Simulation summary

Calculations on HfBi in Cmcm with r²SCAN yield a Hf 5d PDOS at E_F (states/eV/Hf atom) of 0.77, a Bi 6s PDOS at E_F (states/eV/Bi atom) of 0.011 and a Bi 6p PDOS at E_F (states/eV/Bi atom) of 0.16.
With r²SCAN, we obtain for Zr5Al in P-62m a real part ε_1 of the complex permittivity for 633 nm light of -7.4 and an ε_2 at 633 nm of 29.
With r²SCAN, we obtain for Y2Pd5Au in Pbam a calculated bandgap of 0.00 eV.
Calculations on Y2ZrIr4Ge3 in P-4m2 with r²SCAN yield a density of states at the Fermi energy of 0.41 per eV per atom.
Calculations on Ba3YHf2O9 in P-3m1 with r²SCAN yield a DOS at E_F with SOC of 0.42 per eV per atom.
Calculations on Cs2TcF6 in P-3m1 with r²SCAN (remark: without LO-TO splitting) yield a highest Γ-point phonon frequency of 588 cm^-1.
With r2SCAN+U shifted to the HSE06 gap, we obtain for Mn2FeSnO6 in P1 an index of refraction at 47° to the b-axis for a wavelength of 589 nm of 2.38, a principal index of refraction at λ = 589 nm with vibration direction 28° from c of 2.62 and a refractive index n at 17° from [100] (λ = 589 nm) of 2.66.
Calculations on a Ga dopant on a Ti site in O-Ti glass (33.3 at.% Ti, balance O) (averaged over sites) with HSE (remark: this method missed its lab check; a learned potential made the glass; only 3 of 6 sites gave a value) yield a vertical trap level above the valence band edge for q = 0 → -1 of 2.76 eV and a vertical CTL (0 → -1) depth from the CBM of 1.50 eV.
With HSE, we obtain for Si vacancy in InSiO3 in P-31m (remark: further charges may be stable) a (+/0) level relative to the valence band maximum of 0.39 eV, a (+/0) level's depth below the conduction band minimum of 3.96 eV, a (0/-) level relative to the valence band maximum of 0.91 eV, a (0/-) level's depth below the conduction band minimum of 3.44 eV, a (-/2-) level relative to the valence band maximum of 1.87 eV and a (-/2-) level's depth below the conduction band minimum of 2.48 eV.
Calculations on Zn5Ir6Al in Immm (uniaxial strain ∥ [100]: +2%, transverse dimensions constant) with vdW-DF yield a density of states within about 0.4 eV of the Fermi energy of 0.707 states/eV per atom.
With r²SCAN, we obtain for the (001) surface of SrVN2 in P21/c (ending in Sr over N) a workfunction of 2.58 eV.
Calculations on Rb2MnSiTe4 in I-42m with r2SCAN+rVV10 shifted to the HSE06 gap yield a long-wavelength refractive index of 2.43, an optical dielectric constant of 5.92, a refractive index at 589 nm of 2.68, a Δn (long-wavelength limit) of 0.239, a birefringence at a wavelength of 589 nm of 0.324 and an E_onset (direct absorption, α = 1/μm) of 2.36 eV.
With r2SCAN+rVV10, we obtain for KLi2AcCl6 in R3 an in-plane electron effective mass m*_ab of 1.1 mₑ and a m_e* along c of 0.42 mₑ.
Calculations on Ti3RuZn2 in P4/mmm with HSEsol yield a density of states within about 0.2 eV of the Fermi energy of 0.211 states/eV per atom.
With r²SCAN, we obtain for Pu(BF4)3 in P6_3/m a saturation magnetization of 0.28 T.
With r2SCAN+rVV10, we obtain for a (011)-oriented Au3AsSe4 surface in Pmn2_1 a specific surface energy of 0.32 J m-2.